First-principles data

[r2SCAN + spin-orbit coupling] indium monosulfide (space group P-6m2, No. 187), electrons: Seebeck coefficient S at T = 300 K and doping concentration 1e+18 cm⁻³ = -278 μV K⁻¹, Seebeck coefficient S at T = 300 K and doping concentration 1e+19 cm⁻³ = -110 μV K⁻¹, Seebeck coefficient S at T = 300 K and doping concentration 1e+20 cm⁻³ = -31 μV K⁻¹
[DFT (r2SCAN)] monoclinic NiCo2Se4 (space group C2/m, No. 12): closest Co–Se contact distance = 2.34 angstrom, closest Ni–Se contact distance = 2.47 angstrom
[r2SCAN with HSE06 band edges] 4H-zinc sulfide (space group P63mc, No. 186), Al dopant on a Zn site, 2a position (0, 0, 0), optimal growth conditions for forming this defect: defect formation energy at the valence band maximum (q = +1) = -2.00 eV, defect formation energy at the valence band maximum (q = 0) = 1.37 eV, defect formation energy at the valence band maximum (q = -1) = 5.17 eV
[r2SCAN+U] Ba3MgMo2O9 (space group C2, No. 5): formation energy from the elements = -2.78 eV/atom
[DFT (r2SCAN)] potassium cyanamide (space group C2/m, No. 12): electric field gradient (EFG) V_zz at potassium nuclei = 1.38 ×10²¹ V/m², K quadrupolar asymmetry parameter η_Q = 0.45, unsigned quadrupole coupling constant (QCC) of K = 2.01 MHz, maximum potassium nuclear quadrupole resonance (NQR) frequency = 1.04 MHz, electric field gradient (EFG) V_zz at carbon nuclei = -3.87 ×10²¹ V/m², C quadrupolar asymmetry parameter η_Q = 0.02
[DFT (r2SCAN)] SrCaMgAl (space group F-43m): Sr 4d partial density of states at the Fermi level per eV per Sr atom = 0.58, Ca 3d partial density of states at the Fermi level per eV per Ca atom = 0.48, Al 3p partial density of states at the Fermi level per eV per Al atom = 0.78
[DFT (r2SCAN)] MgRuPdSn (space group F-43m, No. 216): Im ε_inter at ħω = 0.5 eV = 45, Im ε_inter at ħω = 0.75 eV = 33, Im ε_inter at ħω = 1 eV = 26, Im ε_inter at ħω = 1.25 eV = 22, Im ε_inter at ħω = 1.5 eV = 16, Im ε_inter at ħω = 2 eV = 13
[DFT (r2SCAN)] Y3Mg7Pt4 (space group C2/m, No. 12): N(E_F) with SOC = 0.53 per eV per atom, binding energy per atom relative to free atoms (SOC included) = 3.96 eV/atom
[r2SCAN+rVV10] Re2O4Cl5 (space group P1, No. 1): E_hull = 6 meV per atom, E_coh = 4.34 eV/atom, calculated density = 4.28 g cm⁻³, ΔE_f with SOC = -1.238 eV/atom
[DFT (r2SCAN)] SrCdB2O5 (space group C2/c, No. 15), T/K = 300: κ_L,a = 2.5 W m-1 K-1, κ_L,b = 2.3 W m-1 K-1, lattice thermal conductivity along the c axis = 2.0 W m-1 K-1
[hybrid DFT (HSE06)] PbFeBrCl4 (space group P-1): calculated electronic band gap = 2.69 eV
[DFT (r2SCAN)] NbCo4Cu (space group F-43m): formation energy from the elements = -0.01 eV/atom
[DFT (r2SCAN)] K2ZrSi2O7 (space group P21/c, No. 14): 2p orbital population per O atom (occupied states) = 5.1, oxygen 2p band centre (filled states only, valence band top at zero) = -2.30 eV
[DFT (r2SCAN)] RbSbO2 (space group C2/c, No. 15): elastic constant C46 = -6.1 GPa
[optPBE-vdW] Ti2NiAl (space group I4/mmm), neutral Al vacancy, 32-atom cell, from the pure elements (remark: doubtful: it includes the strain energy of another functional's geometry): formation energy = 3.07 eV
[rev-vdW-DF2] SrCu4As2 (space group R-3m, No. 166): calculated electronic band gap = 0.00 eV
[DFT (r2SCAN)] La5B4N9 (space group Pbcm, No. 57): elastic constant C11 = 256 GPa, elastic constant C12 = 91.4 GPa, elastic constant C13 = 81.9 GPa, elastic constant C22 = 225 GPa, elastic constant C23 = 74.5 GPa, elastic constant C33 = 227 GPa
[DFT (r2SCAN)] Sr3TiRuO7 (space group I4mm), (101) surface, ending in Sr over O, Sr, O and RuO: WF = 2.02 eV
[r2SCAN+U] ZnNi4O8 (space group R-3m, No. 166): Curie–Weiss θ = -63 K
[hybrid DFT (HSE06)] C18H30CdN4O6S2 (space group P-1, No. 2): calculated electronic band gap = 3.91 eV
[DFT (r2SCAN)] Mg2Co2Sn (space group P4/mbm, No. 127): cell volume per atom = 17.0 Å3/atom
[r2SCAN + spin-orbit coupling] antifluorite lithium telluride: spin-orbit splitting energy Δ_0 of the valence band = 0.83 eV, valence-band spin-splitting energy = 0.00 meV, valence-band spin-splitting coefficient α = 0.00 eV Å, conduction band spin-splitting energy = 0.00 meV, linear spin-splitting coefficient of the conduction band = 0.00 eV Å
[rVV10] titanium aluminum carbide 312 (space group P63/mmc, No. 194): formation energy from the elements = -0.73 eV/atom
[DFT (r2SCAN)] LaAg2Si2 (space group P4/nmm, No. 129): 3p orbital population per Si atom (occupied states) = 3.1, E_F-referenced center of mass of the occupied Si 3p partial DOS = -2.96 eV